Compound & Symmetry & Case & Functional & Remark & Result \\
\hline
Ni$_{2}$AlCo$_{3}$ & P3m1, no. 156 & - & r2SCAN & - & mean atomic volume 11.1 A^3/atom \\
beta-AuSe & - & - & r2SCAN with spin–orbit coupling & The undoped crystal's own electrons and holes change the coefficient by 10 μV/K or more up to 10²⁰ per cm³ at 300 K, up to 10²⁰ at 600 K and up to 10²⁰ at 900 K, and the second set's often at heavier doping and lower temperature too. Those values, of which some even have their sign reversed, hang on the overlap, and on giving electrons and holes the same relaxation time. r2SCAN can close a real gap. HSE06 gives these bands a gap of 0.15 eV & Seebeck coefficient S of the undoped material at 300 K -25 μV K⁻¹; Seebeck coefficient S of the undoped material at 600 K -32 μV K⁻¹; Seebeck coefficient S of the undoped material at 900 K -33 μV K⁻¹ \\
PdZr$_{4}$N$_{2}$ & Cmcm, no. 63 & - & r2SCAN & - & EFG tensor eigenvalue V$_{zz}$ for N -0.19 ×10²¹ V/m²; quadrupole asymmetry parameter for nitrogen 0.90; absolute value of eQV_zz/h at the nitrogen nucleus 0.092 MHz; highest zero-field quadrupole resonance frequency of the N nuclei 0.090 MHz \\
TaTiY$_{2}$Si$_{2}$ & P$\bar{4}$m2, no. 115 & - & r2SCAN & - & EFG tensor eigenvalue V$_{zz}$ for Y -3.77 ×10²¹ V/m²; quadrupole asymmetry parameter for yttrium 0.02; EFG tensor eigenvalue V$_{zz}$ for Ti 1.98 ×10²¹ V/m²; quadrupole asymmetry parameter for titanium 0.00; absolute value of eQV_zz/h at the titanium nucleus 11.8 MHz; highest zero-field quadrupole resonance frequency of the Ti nuclei 2.53 MHz \\
YAlCO & R-3m & - & PBEsol & - & elastic Debye temperature θ$_{D}$ 682.5 K \\
AuFeZr$_{2}$ & P4/mmm, no. 123 & - & r2SCAN & - & mean imaginary part of the interband dielectric function from 800 to 2500 nm 39 \\
MnCrS4 & C2/m & - & r2SCAN+rVV10 & - & bare intraband plasma frequency ħω_p 2.60 eV; lowest principal unscreened plasma frequency 2.20 eV; lowest bulk plasmon energy 7.02 eV; solar absorptance α$_{s}$ (opaque) 61 %; visible transmittance T$_{vis}$ at a film thickness of 10 nm 42 %; hyperbolic bandwidth 0.00 eV \\
Zr$_{4}$C$_{3}$N & R$\bar{3}$m, no. 166 & - & r2SCAN & - & mean atomic volume 12.8 A^3/atom \\
TiNbRu3Ga & Amm2 & +3% uniaxial strain along [001] & vdW-DF2 & - & mean atomic volume 16.0 A^3/atom \\
MnN2Se2 & P-3m1 & - & rev-vdW-DF2 & - & calculated band gap 0.00 eV \\
Ni$_{2}$CaP$_{2}$ & P4/nmm, no. 129 & - & r2SCAN & - & volume-normalised absorption cross-section of a small spherical particle in water over 400–700 nm 26 μm²/μm³; volume-normalised absorption cross-section of a small spherical particle in water over 700–1350 nm 6.7 μm²/μm³ \\
Zn$_{4}$AuCu & C2/m, no. 12 & - & r2SCAN & - & average partial charge on copper by Bader partitioning -0.19 e; average partial charge on gold by Bader partitioning -0.85 e; average partial charge on zinc by Bader partitioning 0.26 e \\
AlFr$_{4}$SbCl$_{12}$ & P4/mmm, no. 123 & - & r2SCAN+rVV10 & - & energy above the ground-state hull 0.0 meV/atom; ρ$_{calc}$ 4.39 g/cm³; ΔH$_{f}$ (incl. SOC) -1.836 eV atom⁻¹ \\
InNi$_{2}$Mg$_{8}$ & C2/m, no. 12 & - & r2SCAN & - & EFG tensor eigenvalue V$_{zz}$ for Ni -0.76 ×10²¹ V/m²; quadrupole asymmetry parameter for nickel 0.75; absolute value of eQV_zz/h at the nickel nucleus 2.98 MHz; highest zero-field quadrupole resonance frequency of the Ni nuclei 1.62 MHz; EFG tensor eigenvalue V$_{zz}$ for In -7.27 ×10²¹ V/m²; quadrupole asymmetry parameter for indium 0.89 \\
Am(OH)2Cl & P21/m & - & r2SCAN & - & magnetic moment per atom 0.00 Bohr magnetons per atom \\
RhBa$_{2}$O$_{4}$ & I4$_{1}$/acd, no. 142 & - & r2SCAN & - & phonon contribution to the Helmholtz free energy (T = 50 K) 46 meV/atom; phonon contribution to the Helmholtz free energy (T = 100 K) 44 meV/atom; phonon contribution to the Helmholtz free energy (T = 200 K) 29 meV/atom; phonon contribution to the Helmholtz free energy (T = 298 K) 6 meV/atom; phonon contribution to the Helmholtz free energy (T = 600 K) -105 meV/atom; phonon contribution to the Helmholtz free energy (T = 1000 K) -311 meV/atom \\
Ca$_{4}$GeN$_{4}$ & P$\bar{1}$, no. 2 & - & r2SCAN with spin–orbit coupling & - & valence-band spin-splitting energy 0.00 meV; valence-band spin-splitting coefficient α 0.00 eV Å; CB spin splitting 0.00 meV; coefficient α of the linear-in-k spin splitting in the conduction band 0.00 eV Å \\
ZnSc$_{2}$GeO$_{6}$ & R3, no. 146 & [11$\bar{2}$0], [1$\bar{1}$00] shear strain component = +3.6% & DD-PBE0 & - & calculated band gap 5.82 eV \\
PtAgLiCl$_{6}$ & P$\bar{3}$1c, no. 163 & - & r2SCAN & - & energy above the ground-state hull 17 meV/atom; cohesive energy E$_{c}$ 2.97 eV atom⁻¹; ρ$_{calc}$ 4.38 g/cm³; ΔH$_{f}$ (incl. SOC) -0.985 eV atom⁻¹ \\
TiNiYS$_{5}$ & P3, no. 143 & - & r2SCAN+rVV10 & - & ρ$_{calc}$ 3.68 g/cm³; decomposition energy ΔE$_{d}$ (compound minus competing phases) 112 meV/atom; cohesive energy E$_{c}$ 5.06 eV atom⁻¹; N(E$_{F}$) 0.28 per eV per atom \\
Ga$_{4}$In$_{3}$NAs$_{6}$ & Cm, no. 8 & - & PBEsol & - & formation energy -0.19 eV atom⁻¹ \\
CoLa & P6$_{3}$/mmc, no. 194 & neutral Co-on-La antisite defect, 32-site supercell & r2SCAN & doubtful: the cell, or its vacuum, may be too small for this result & total spin moment m$_{s}$ of the cell 10.77 μ_B \\
Zn$_{2}$Au$_{2}$ZrSc & P$\bar{3}$m1, no. 164 & - & r2SCAN & - & Sc-projected spin moment magnitude from a calculation with spin-orbit coupling 0.20 μ_B; Zr-projected spin moment magnitude from a calculation with spin-orbit coupling 0.35 μ_B; spin contribution to the total magnetic moment with SOC 0.82 μB per formula unit \\
Ta$_{5}$S$_{8}$ & P312, no. 149 & - & r2SCAN+rVV10 & - & Fermi-level density of states g(E$_{F}$) in the presence of SOC 0.25 per eV per atom; cohesive energy including spin-orbit coupling 6.15 eV atom⁻¹ \\
monolayer WSi$_{2}$N$_{4}$ on a PdBi$_{2}$ electrode & - & - & r2SCAN+rVV10 with HSE06 band edges & this method failed a lab check: a barrier's change between two contacts, against spectra & Schottky barrier Φ$_{n}$ 0.72 eV; Schottky barrier Φ$_{p}$ 1.974 eV \\
Rh$_{2}$La$_{2}$Ca$_{3}$ & C2/m, no. 12 & - & r2SCAN & - & bulk modulus 32 GPa \\
FeAlB$_{2}$O$_{6}$ & R$\bar{3}$, no. 148 & - & r2SCAN+U & - & bandgap pressure coefficient α$_{P}$ 14.2 meV/GPa; calculated derivative of the band gap with respect to ln V -2.90 eV; calculated change in the smallest direct energy gap per unit volumetric strain -2.85 eV; slope of ln(magnetic moment) vs. ln(volume) 0.02; bulk modulus 205 GPa \\
WYN$_{3}$ & Pm, no. 6 & 600 K & r2SCAN & - & lattice thermal conductivity κ$_{L}$ in the a direction 7.1 W/m-K; κ$_{ph}$ ∥ b 11 W/m-K; κ$_{L}$,c 6.9 W/m-K \\
AgHg2BS4 & Pmn21 & Ag vacancy & DD-RSH-CAM & further charges may be stable & charge-state transition level (3+/+) referenced to the VBM 0.44 eV; charge-state transition level (3+/+) under the CBM 1.44 eV; charge-state transition level (+/-) referenced to the VBM 0.51 eV; charge-state transition level (+/-) under the CBM 1.37 eV \\
Ga14AlSn & P4/mmm & - & r2SCAN & - & mean atomic volume 18.4 A^3/atom \\
Ba$_{2}$LiB$_{5}$O$_{10}$ & P2$_{1}$/m, no. 11 & electron carriers & r2SCAN with spin–orbit coupling & - & S (900 K, doping 1e+18 cm⁻³) -639 μV K⁻¹; S (900 K, doping 1e+19 cm⁻³) -442 μV K⁻¹; S (900 K, doping 1e+20 cm⁻³) -252 μV K⁻¹; S (900 K, doping 1e+21 cm⁻³) -103 μV K⁻¹ \\
AuTa$_{4}$ & I4/m, no. 87 & +1% (110) biaxial strain & PET-OMAD-S (machine-learned potential) & - & mean atomic volume 17.6 A^3/atom \\